First-principles data

## C22H8F8 (#2), H vacancy, site 2i at 0.52 0.44 0.86
r2SCAN+rVV10 with HSE06 band edges results
zero-phonon energy for hole capture at a centre of charge -1: 2.98 eV
E_rel (h⁺ capture at q = -1): 0.49 eV
mean energy of the phonons coupled to hole capture by a centre of charge -1: 110 meV
classical barrier ΔE_b for non-radiative hole capture in the -1 charge state: 3.17 eV
emission maximum assuming radiative hole capture by a center of charge -1: 2.49 eV
photoluminescence linewidth at 300 K for recombination of a valence-band hole with the defect in charge state -1: 0.55 eV

## AlAs, Al-on-As antisite
hybrid DFT (HSE06) results
zero-phonon energy for hole capture at a centre of charge -1: 1.13 eV
E_rel (h⁺ capture at q = -1): 0.32 eV
mean energy of the phonons coupled to hole capture by a centre of charge -1: 37 meV
HR factor S, lower limit (h⁺ capture, charge state -1): 8.6
classical barrier ΔE_b for non-radiative hole capture in the -1 charge state: 0.50 eV
emission maximum assuming radiative hole capture by a center of charge -1: 0.80 eV

## Cu2MgSiSe3S (Cm), Se vacancy, site 2a at 0.64 0 0.23
r2SCAN with HSE06 band edges results
0–0 transition energy for electron capture starting from charge state +2: 1.48 eV
lattice relaxation energy for electron capture by the +2 charge state: 0.56 eV
average phonon energy for electron capture in charge state +2: 24 meV
lower limit of the Huang-Rhys parameter for electron capture at q = +2: 23.0
classical barrier for nonradiative electron capture in the +2 charge state: 0.38 eV
photoluminescence peak energy for radiative recombination of a conduction-band electron with the defect in charge state +2: 0.92 eV

## Li3TlTiS4 (#215), Nb at the Ti position
r2SCAN+rVV10 with HSE06 band edges results
zero-phonon energy for hole capture at a centre of charge 0: 2.62 eV
E_rel (h⁺ capture at q = 0): 0.38 eV
mean energy of the phonons coupled to hole capture by a centre of charge 0: 51 meV
HR factor S, lower limit (h⁺ capture, charge state 0): 7.5
classical barrier ΔE_b for non-radiative hole capture in the 0 charge state: 3.27 eV
emission maximum assuming radiative hole capture by a center of charge 0: 2.23 eV

## ZnBe3Se4 (#215), Zn-on-Se antisite
r2SCAN with HSE06 band edges results
zero-phonon energy for hole capture at a centre of charge 0: 2.08 eV
E_rel (h⁺ capture at q = 0): 0.92 eV
mean energy of the phonons coupled to hole capture by a centre of charge 0: 31 meV
classical barrier ΔE_b for non-radiative hole capture in the 0 charge state: 0.36 eV
emission maximum assuming radiative hole capture by a center of charge 0: 1.16 eV
photoluminescence linewidth at 300 K for recombination of a valence-band hole with the defect in charge state 0: 0.54 eV

## K2Ca6Si4O15 (#13), O vacancy, site 4g at 0.29 0.49 0.99
r2SCAN with HSE06 band edges results
remark: further charges may be stable
zero-phonon energy for hole capture at a centre of charge 0: 3.41 eV
E_rel (h⁺ capture at q = 0): 1.34 eV
mean energy of the phonons coupled to hole capture by a centre of charge 0: 69 meV
HR factor S, lower limit (h⁺ capture, charge state 0): 19.4
classical barrier ΔE_b for non-radiative hole capture in the 0 charge state: 0.80 eV
emission maximum assuming radiative hole capture by a center of charge 0: 2.07 eV

## Ca5Si2N6 (#12), C at the N position, site 4i at 0.36 0 0.07
r2SCAN with HSE06 band edges results
0–0 transition energy for electron capture starting from charge state 0: 2.23 eV
lattice relaxation energy for electron capture by the 0 charge state: 0.76 eV
average phonon energy for electron capture in charge state 0: 67 meV
lower limit of the Huang-Rhys parameter for electron capture at q = 0: 11.4
classical barrier for nonradiative electron capture in the 0 charge state: 0.70 eV
photoluminescence peak energy for radiative recombination of a conduction-band electron with the defect in charge state 0: 1.46 eV

## BaAl2(P2O7)2 (#2), interstitial O
r2SCAN with HSE06 band edges results
0–0 transition energy for electron capture starting from charge state -1: 3.64 eV
lattice relaxation energy for electron capture by the -1 charge state: 1.68 eV
average phonon energy for electron capture in charge state -1: 81 meV
classical barrier for nonradiative electron capture in the -1 charge state: 0.57 eV
photoluminescence peak energy for radiative recombination of a conduction-band electron with the defect in charge state -1: 1.96 eV
spectral width of the emission at T = 300 K (e⁻ capture, initial q = -1): 0.91 eV

## Hg2BeTe3 (#36), interstitial Te
r2SCAN+rVV10 with HSE06 band edges results
0–0 transition energy for electron capture starting from charge state +1: 1.06 eV
lattice relaxation energy for electron capture by the +1 charge state: 0.33 eV
average phonon energy for electron capture in charge state +1: 14 meV
lower limit of the Huang-Rhys parameter for electron capture at q = +1: 23.2
classical barrier for nonradiative electron capture in the +1 charge state: 0.40 eV
photoluminescence peak energy for radiative recombination of a conduction-band electron with the defect in charge state +1: 0.73 eV

## BeZnSi2As4 (#82), As vacancy
r2SCAN with HSE06 band edges results
0–0 transition energy for electron capture starting from charge state 0: 1.04 eV
lattice relaxation energy for electron capture by the 0 charge state: 0.29 eV
average phonon energy for electron capture in charge state 0: 28 meV
lower limit of the Huang-Rhys parameter for electron capture at q = 0: 10.2
classical barrier for nonradiative electron capture in the 0 charge state: 0.49 eV
photoluminescence peak energy for radiative recombination of a conduction-band electron with the defect in charge state 0: 0.75 eV

## 2H-WS2, Mg at the W position
r2SCAN+rVV10 with HSE06 band edges results
remark: further charges may be stable
zero-phonon energy for hole capture at a centre of charge -2: 0.93 eV
E_rel (h⁺ capture at q = -2): 0.04 eV
emission maximum assuming radiative hole capture by a center of charge -2: 0.89 eV
photoluminescence linewidth at 300 K for recombination of a valence-band hole with the defect in charge state -2: 0.11 eV

## TiGe2O6 (#15), Cl at the O position, site 8f at 0.13 0.48 0.94
r2SCAN with HSE06 band edges results
remark: further charges may be stable
zero-phonon energy for hole capture at a centre of charge 0: 3.91 eV
E_rel (h⁺ capture at q = 0): 1.00 eV
mean energy of the phonons coupled to hole capture by a centre of charge 0: 68 meV
classical barrier ΔE_b for non-radiative hole capture in the 0 charge state: 2.12 eV
emission maximum assuming radiative hole capture by a center of charge 0: 2.91 eV
photoluminescence linewidth at 300 K for recombination of a valence-band hole with the defect in charge state 0: 0.66 eV

## K3VO3S (#11), Mn at the vanadium position
r2SCAN with HSE06 band edges results
remark: further charges may be stable
zero-phonon energy for hole capture at a centre of charge -1: 3.21 eV
E_rel (h⁺ capture at q = -1): 1.08 eV
mean energy of the phonons coupled to hole capture by a centre of charge -1: 57 meV
HR factor S, lower limit (h⁺ capture, charge state -1): 19.0
classical barrier ΔE_b for non-radiative hole capture in the -1 charge state: 1.05 eV
emission maximum assuming radiative hole capture by a center of charge -1: 2.13 eV

## MgSc2S4 (#227), interstitial Sc
r2SCAN with HSE06 band edges results
remark: further charges may be stable
zero-phonon energy for hole capture at a centre of charge +2: 1.75 eV
E_rel (h⁺ capture at q = +2): 0.30 eV
mean energy of the phonons coupled to hole capture by a centre of charge +2: 40 meV
HR factor S, lower limit (h⁺ capture, charge state +2): 7.5
classical barrier ΔE_b for non-radiative hole capture in the +2 charge state: 1.78 eV
emission maximum assuming radiative hole capture by a center of charge +2: 1.45 eV

## Na2Mg2NiH6 (#62), Mg vacancy
r2SCAN with HSE06 band edges results
remark: further charges may be stable
zero-phonon energy for hole capture at a centre of charge -2: 1.37 eV
E_rel (h⁺ capture at q = -2): 0.44 eV
emission maximum assuming radiative hole capture by a center of charge -2: 0.93 eV

## chalcopyrite AgGaSe2 (#122), interstitial Se
r2SCAN with HSE06 band edges results
0–0 transition energy for electron capture starting from charge state +1: 1.04 eV
lattice relaxation energy for electron capture by the +1 charge state: 0.10 eV
photoluminescence peak energy for radiative recombination of a conduction-band electron with the defect in charge state +1: 0.94 eV
spectral width of the emission at T = 300 K (e⁻ capture, initial q = +1): 0.17 eV

## In2AlN3 (Cmc21), N vacancy, site 8b at 0.15 0.18 0.6
r2SCAN with HSE06 band edges results
0–0 transition energy for electron capture starting from charge state +2: 1.62 eV
lattice relaxation energy for electron capture by the +2 charge state: 0.65 eV
average phonon energy for electron capture in charge state +2: 34 meV
lower limit of the Huang-Rhys parameter for electron capture at q = +2: 19.3
classical barrier for nonradiative electron capture in the +2 charge state: 0.36 eV
photoluminescence peak energy for radiative recombination of a conduction-band electron with the defect in charge state +2: 0.97 eV

## Ta2O5 (#8), interstitial Ta
r2SCAN with HSE06 band edges results
remark: further charges may be stable
zero-phonon energy for hole capture at a centre of charge +3: 3.62 eV
E_rel (h⁺ capture at q = +3): 0.81 eV
mean energy of the phonons coupled to hole capture by a centre of charge +3: 56 meV
HR factor S, lower limit (h⁺ capture, charge state +3): 14.4
classical barrier ΔE_b for non-radiative hole capture in the +3 charge state: 2.45 eV
emission maximum assuming radiative hole capture by a center of charge +3: 2.82 eV

## Cs2Ac2ZrSe6 (#12), Zr vacancy
r2SCAN+rVV10 with HSE06 band edges results
remark: further charges may be stable
zero-phonon energy for hole capture at a centre of charge -1: 1.71 eV
E_rel (h⁺ capture at q = -1): 1.36 eV

## K2LiGaF6 (#225), Ni at the Li position
r2SCAN with HSE06 band edges results
remark: further charges may be stable
zero-phonon energy for hole capture at a centre of charge 0: 6.88 eV
E_rel (h⁺ capture at q = 0): 1.62 eV
mean energy of the phonons coupled to hole capture by a centre of charge 0: 57 meV
HR factor S, lower limit (h⁺ capture, charge state 0): 28.1
classical barrier ΔE_b for non-radiative hole capture in the 0 charge state: 4.29 eV
emission maximum assuming radiative hole capture by a center of charge 0: 5.26 eV

## cubic La2O3 (Ia-3), N on O's site
r2SCAN with HSE06 band edges results
0–0 transition energy for electron capture starting from charge state 0: 2.73 eV
lattice relaxation energy for electron capture by the 0 charge state: 0.99 eV
average phonon energy for electron capture in charge state 0: 44 meV
lower limit of the Huang-Rhys parameter for electron capture at q = 0: 22.3
photoluminescence peak energy for radiative recombination of a conduction-band electron with the defect in charge state 0: 1.74 eV

## MgHgS2 (#156), interstitial S
r2SCAN with HSE06 band edges results
remark: further charges may be stable
0–0 transition energy for electron capture starting from charge state +2: 1.22 eV
classical barrier for nonradiative electron capture in the +2 charge state: 0.02 eV

## BaBi2B4O10 (P21/c), Si on B's site, site 4e at 0.22 0.58 0.33
r2SCAN with HSE06 band edges results
zero-phonon energy for hole capture at a centre of charge 0: 3.54 eV
E_rel (h⁺ capture at q = 0): 1.18 eV
mean energy of the phonons coupled to hole capture by a centre of charge 0: 54 meV
HR factor S, lower limit (h⁺ capture, charge state 0): 21.8
classical barrier ΔE_b for non-radiative hole capture in the 0 charge state: 1.18 eV
emission maximum assuming radiative hole capture by a center of charge 0: 2.36 eV

## Sr2CaMoO6 (P21/c), Mo vacancy
r2SCAN with HSE06 band edges results
0–0 transition energy for electron capture starting from charge state +1: 1.97 eV
lattice relaxation energy for electron capture by the +1 charge state: 1.00 eV
average phonon energy for electron capture in charge state +1: 54 meV
classical barrier for nonradiative electron capture in the +1 charge state: 0.24 eV
photoluminescence peak energy for radiative recombination of a conduction-band electron with the defect in charge state +1: 0.97 eV
spectral width of the emission at T = 300 K (e⁻ capture, initial q = +1): 0.62 eV